Computed values

r²SCAN predicts that La$_{2}$PdPtCu (space group P2$_{1}$/m, monoclinic) has a g(E$_{F}$) of 0.57 per eV per atom.
r²SCAN predicts that La5Mg4Ga (space group P4/mmm) has a g(E$_{F}$) of 0.81 per eV per atom.
r²SCAN gives CaPdAu2 (space group P4/mmm) a g(E$_{F}$) of 0.23 per eV per atom.
r²SCAN predicts that YRhAgIn (space group F$\bar{4}$3m, cubic) has a g(E$_{F}$) of 0.56 per eV per atom.
r²SCAN gives HfIr$_{2}$ (space group C2/m, monoclinic) a g(E$_{F}$) of 0.39 per eV per atom.
r²SCAN predicts that In$_{3}$ZrS$_{6}$ (space group P2$_{1}$/m, monoclinic) has a g(E$_{F}$) of 0.095 per eV per atom.
r²SCAN predicts that BaPdAl2 (space group Cmcm) has a g(E$_{F}$) of 0.50 per eV per atom.
r²SCAN gives La4AuZn3 (space group P4/mmm) a g(E$_{F}$) of 0.90 per eV per atom.